* K₃LiNp₂Se₆ in #12: r²SCAN+rVV10 shifted to the HSE06 gap long-wavelength refractive index 2.28, ε∞ 5.21, 589 nm refractive index 2.48, optical anisotropy Δn in the long-wavelength limit 0.176, birefringence value (Δn) at λ = 589 nm 0.301, direct-transition absorption onset at α = 1 × 10⁴ cm⁻¹ 2.34 eV
* NbPt₂ in #71: r²SCAN ε2^inter(0.5 eV) 24, ε2^inter(0.75 eV) 24, ε2^inter(1 eV) 23, ε2^inter(1.25 eV) 24, ε2^inter(1.5 eV) 20, ε2^inter(2 eV) 23
* Cu₂MgSiTe₃S in #8: r²SCAN + spin-orbit coupling (remark: The undoped crystal's own electrons and holes change the coefficient by 10 μV/K or more up to 10¹⁸ per cm³ at 900 K, and the second set's often at heavier doping and lower temperature too. Those values hang on the gap, and on giving electrons and holes the same relaxation time. r2SCAN usually makes a gap too narrow. HSE06 gives these bands a gap of 1.62 eV) intrinsic σ/τ at 600 K 8e-05 ×10¹⁸ per Ω m s, intrinsic σ/τ at 900 K 0.0064 ×10¹⁸ per Ω m s
* NiCu₁₁Ge₃Sb(010) surface in #11, ISPIN = 1: r²SCAN surface energy γ 1.02 J m-2